{"compound": "HfSn6S8", "space_group": "Fm-3m", "method": "DFT-HSE06", "calculated minimum direct band gap [eV]": 0.64, "calculated SOC-corrected band gap [eV]": 0.57}
{"compound": "Sb2TeCl", "space_group": "R-3m", "method": "DFT-HSE06", "calculated minimum direct band gap [eV]": 0.15, "calculated SOC-corrected band gap [eV]": 0.00}
{"compound": "NaLi3Zr2S6", "space_group": "C2/m", "method": "DFT-HSE06", "calculated minimum direct band gap [eV]": 2.20, "calculated SOC-corrected band gap [eV]": 2.08}
{"compound": "Mn3FeO8", "space_group": "P6_3mc", "method": "DFT-HSE06", "calculated minimum direct band gap [eV]": 1.62}